Within r2SCAN, NaLiZnS2 in I-4m2 is found to have a formation enthalpy of -1.19 eV atom⁻¹.
Within r²SCAN+rVV10, Tl<sub>2</sub>(IO<sub>3</sub>)<sub>3</sub> in P-1 is found to have a formation enthalpy of -0.54 eV atom⁻¹.
Within r2SCAN, Ni<sub>3</sub>In<sub>2</sub>S<sub>2</sub> in R-3m is found to have a formation enthalpy of -0.50 eV atom⁻¹.
Within HSE06+D3, ZrBr<sub>4</sub> in P2/c is found to have a formation enthalpy of -1.51 eV atom⁻¹. When ZrBr4 (Pa-3) is measured, the formation enthalpy is -760.7 kJ/mol, or -1.577 eV/atom (single crystal, 298.15 K, solution calorimetry).